Calculated properties

- monoclinic GeIr3La6 (P2_1/m): DFT (r2SCAN) N(E_F) including spin-orbit coupling 0.57 per eV per atom
- tetragonal IrOPY (P4/nmm): DFT (r2SCAN) N(E_F) including spin-orbit coupling 0.23 per eV per atom, atomisation energy per atom including spin-orbit effects 6.32 eV per atom
- monoclinic Pd4PtTi2 (C2/m): DFT (r2SCAN) N(E_F) including spin-orbit coupling 0.44 per eV per atom
- tetragonal Au2CuSnTe4 (I-42m): r2SCAN+rVV10 N(E_F) including spin-orbit coupling 0.44 per eV per atom
- tetragonal MnNb2Ta (I4/mmm): DFT (r2SCAN) N(E_F) including spin-orbit coupling 0.67 per eV per atom, atomisation energy per atom including spin-orbit effects 5.83 eV per atom
- orthorhombic LaPt10Sr (Pmmm): DFT (r2SCAN) N(E_F) including spin-orbit coupling 0.64 per eV per atom
- Sr2BiSe4 (Pbam): r2SCAN+rVV10 N(E_F) including spin-orbit coupling 0.58 per eV per atom
- hexagonal Bi3Sc10Sn3 (P-62m): DFT (r2SCAN) N(E_F) including spin-orbit coupling 0.58 per eV per atom
- rhombohedral LaNiRh4Sn2 (R-3m): DFT (r2SCAN) N(E_F) including spin-orbit coupling 0.65 per eV per atom
- Np5PS4 (I4/m): DFT (r2SCAN) N(E_F) including spin-orbit coupling 0.61 per eV per atom
- rhombohedral SiTe (R-3m): r2SCAN+rVV10 N(E_F) including spin-orbit coupling 0.06 per eV per atom
- tetragonal PdPt3Sb4Sr2 (P-4m2): DFT (r2SCAN) N(E_F) including spin-orbit coupling 0.48 per eV per atom
- Y5Co2Te2 (Cmcm): r2SCAN+rVV10 N(E_F) including spin-orbit coupling 0.65 per eV per atom
- tetragonal GaHf4Si (P4/mcc): DFT (r2SCAN) N(E_F) including spin-orbit coupling 0.59 per eV per atom
- ThGa2 (I41/amd): DFT (r2SCAN) N(E_F) including spin-orbit coupling 0.11 per eV per atom
- tetragonal Ga4Ir3NiSr2 (P-4m2): DFT (r2SCAN) N(E_F) including spin-orbit coupling 0.40 per eV per atom
- tetragonal Mg4PdSn3 (P4/mmm): DFT (r2SCAN) N(E_F) including spin-orbit coupling 0.32 per eV per atom
- orthorhombic Ba2SnTe5 (Pnma): r2SCAN+rVV10 N(E_F) including spin-orbit coupling 0.07 per eV per atom
- cubic BiMgRh2 (Fm-3m): DFT (r2SCAN) N(E_F) including spin-orbit coupling 0.42 per eV per atom
- Fe3NiPt12 (P4/mmm): DFT (r2SCAN) N(E_F) including spin-orbit coupling 0.70 per eV per atom, atomisation energy per atom including spin-orbit effects 5.24 eV per atom
- monoclinic Ca2InLaTe4 (P2/m): r2SCAN+rVV10 N(E_F) including spin-orbit coupling 0.04 per eV per atom
- rhombohedral Au4CuSrZn2 (R-3m): DFT (r2SCAN) N(E_F) including spin-orbit coupling 0.34 per eV per atom
- Hf2TaAl (P4/mmm): DFT (r2SCAN) N(E_F) including spin-orbit coupling 0.94 per eV per atom, atomisation energy per atom including spin-orbit effects 5.96 eV per atom
- orthorhombic In14SbSn (Amm2): DFT (r2SCAN) N(E_F) including spin-orbit coupling 0.44 per eV per atom
- orthorhombic BeNbPt (Pnma): DFT (r2SCAN) N(E_F) including spin-orbit coupling 0.61 per eV per atom, atomisation energy per atom including spin-orbit effects 5.77 eV per atom
- tetragonal Bi2Cu2LaO4Se2 (I4/mmm): r2SCAN+rVV10 N(E_F) including spin-orbit coupling 0.22 per eV per atom
- cubic In4La6Pt13 (Im-3m): DFT (r2SCAN) N(E_F) including spin-orbit coupling 0.37 per eV per atom
- monoclinic Ba6I3PSe2 (C2/m): r2SCAN+rVV10 N(E_F) including spin-orbit coupling 0.40 per eV per atom
- rhombohedral AmCsS2 (R-3m): r2SCAN+rVV10 N(E_F) including spin-orbit coupling 0.59 per eV per atom
- tetragonal Hf3Rh2V (P4/mmm): DFT (r2SCAN) N(E_F) including spin-orbit coupling 0.67 per eV per atom, atomisation energy per atom including spin-orbit effects 6.18 eV per atom
- orthorhombic Ir3Si5Y2 (Ibam): DFT (r2SCAN) N(E_F) including spin-orbit coupling 0.32 per eV per atom, atomisation energy per atom including spin-orbit effects 6.10 eV per atom
- tetragonal CuPt2Zn5 (I4/mmm): DFT (r2SCAN) N(E_F) including spin-orbit coupling 0.32 per eV per atom, atomisation energy per atom including spin-orbit effects 2.99 eV per atom